Calculated properties

NASICON-type sodium titanium phosphate by DFT (r2SCAN) => Na RMS displacement per axis at 0 K 0.074 Å, Ti RMS displacement per axis at 0 K 0.039 Å, P RMS displacement per axis at 0 K 0.039 Å, O RMS displacement per axis at 0 K 0.061 Å
BiGa6Ca3Sb2 in C2/m by DFT (r2SCAN) => lowest zone-center optical phonon frequency (negative if imaginary) -38.53 cm-1
SrIrF6 in R-3 by DFT (r2SCAN) (remark: doubtful: it relaxed to a cell whose proportions differ from the given one's by over 8%) => lowest zone-center optical phonon frequency (negative if imaginary) 92.64 cm-1
Al2Ni7Y3 in R-3m by DFT (r2SCAN) => G 62.6 GPa, tensile modulus 162 GPa, Poisson's ratio (μ) 0.29, crystallographic density Dx 6.80 g cm⁻³, modulus of hydrostatic compression 131 GPa, universal elastic anisotropy index 0.22
Zr10Si7 in P-31m by DFT (r2SCAN) => volume-normalised absorption cross-section of a small spherical particle in water over 400–700 nm 14 μm²/μm³, volume-normalised absorption cross-section of a small spherical particle in water over 700–1350 nm 5.8 μm²/μm³
AgRb2F4 in I4/mmm by DFT (r2SCAN) => net magnetic moment μ 0.14 μB per atom
In4PdRh2 in I4/mmm by DFT (r2SCAN) => 5p orbital population per In atom (occupied states) 2.0, occupied In 5p band center relative to the Fermi level -3.86 eV
PdFe2MgO6 in R3 by r2SCAN+U => net magnetic moment μ 0.00 μB per atom
Sn3Pd2Ti3 in P-62m by DFT (r2SCAN) => EFG tensor eigenvalue Vzz for Ti 3.79 ×10²¹ V/m², electric field gradient asymmetry η at the titanium nucleus 0.92, absolute value of eQV_zz/h at the titanium nucleus 22.7 MHz, highest zero-field quadrupole resonance frequency of the Ti nuclei 4.41 MHz, EFG tensor eigenvalue Vzz for Pd -1.82 ×10²¹ V/m², electric field gradient asymmetry η at the palladium nucleus 0.18
Ir2La4S in C2/m by DFT (r2SCAN) => La–Ir nearest-neighbor distance 2.82 Å, La–S nearest-neighbor distance 3.06 Å
Si3As4 in P-43m by HSE06 + SOC => intrinsic thermopower at 600 K -46 μV K⁻¹, intrinsic thermopower at 900 K -21 μV K⁻¹
GaZnAgMg2 in P21/m by DFT (r2SCAN) (remark: metallic, and in good metals electrons carry most of the heat) => bulk modulus divided by modulus of rigidity 2.63, longitudinal acoustic velocity 4.26 km s⁻¹, shear-wave speed cs 2.14 km s⁻¹, Debye sound velocity vD 2.40 km s⁻¹, θ_Debye 272 K, lower limit of lattice thermal conductivity 0.69 W/(m K)